Calculated properties

Crystal  Symmetry  Case  Theory  Remark  Result
Sn2SSeTe2  P3m1  biaxial ε_∥ = +2%, (0001) plane  rVV10  doubtful: it relaxed to a cell whose proportions differ from the given one's by over 8%  lowest Γ-point phonon frequency excluding acoustic modes (imaginary reported as negative) 16.11 1/cm
CoPd5  P-62m  biaxial ε_∥ = +0.75%, (10-10) plane  MEAM (force field)  -  lowest Γ-point phonon frequency excluding acoustic modes (imaginary reported as negative) 108.5 1/cm
Pd4PtAg4  I4/mmm  uniaxial [001] strain of +2%, laterally clamped  EAM (force field)  -  lowest Γ-point phonon frequency excluding acoustic modes (imaginary reported as negative) 82.51 1/cm
Bi2OTe2  C2/m  -  r2SCAN+D3(BJ)  -  lowest Γ-point phonon frequency excluding acoustic modes (imaginary reported as negative) 34.71 1/cm
hydrogen bromide phase III  -  -  vdW-DF-cx  -  lowest Γ-point phonon frequency excluding acoustic modes (imaginary reported as negative) 44.88 1/cm
Ga6PAs4Sb  P3m1  -  r2SCAN  -  lowest Γ-point phonon frequency excluding acoustic modes (imaginary reported as negative) 36.29 1/cm; lattice thermal conductivity at 300 K, averaged over x, y and z 23.60 W/mK; κ_L perpendicular to c at 300 K 27.84 W/mK; isotopically pure lattice thermal conductivity κ_pure at 300 K, averaged over x, y and z 24.09 W/mK
Cd3HgS3Te  R3m  -  PBEsol  -  lowest Γ-point phonon frequency excluding acoustic modes (imaginary reported as negative) 28.77 1/cm
CoNiZnSn  F-43m  -  HSE06  doubtful  lowest Γ-point phonon frequency excluding acoustic modes (imaginary reported as negative) 155.6 1/cm
In4SiGe3P4  Cm  -  PET-MAD-S 1.6 (machine-learned potential)  -  lowest Γ-point phonon frequency excluding acoustic modes (imaginary reported as negative) 49.98 1/cm
Pb4SSe2Te  R3m  (11-20) biaxial strain, ε_∥ = +3%, ε_⊥ = 0  GFN1-xTB (tight binding)  -  lowest Γ-point phonon frequency excluding acoustic modes (imaginary reported as negative) 27.36 1/cm
Cd4Zn3S5Te2  R3m  biaxial ε_∥ = -0.5%, (0001) plane  Stillinger-Weber (force field)  -  lowest Γ-point phonon frequency excluding acoustic modes (imaginary reported as negative) 29.63 1/cm
MnZnSn  P4/nmm  -  HSE06  not the ground state  lowest Γ-point phonon frequency excluding acoustic modes (imaginary reported as negative) 68.50 1/cm
MgB2SeS3  Cm  -  PBEsol  -  lowest Γ-point phonon frequency excluding acoustic modes (imaginary reported as negative) 52.05 1/cm
CaLaAuGa  F-43m  -  PET-OMat-S (machine-learned potential)  -  lowest Γ-point phonon frequency excluding acoustic modes (imaginary reported as negative) 57.74 1/cm
Hg2Zn3Se2Te3  R3m  -  Stillinger-Weber (force field)  -  lowest Γ-point phonon frequency excluding acoustic modes (imaginary reported as negative) 28.93 1/cm
CClN  P4/nmm  -  rVV10  -  lowest Γ-point phonon frequency excluding acoustic modes (imaginary reported as negative) 76.32 1/cm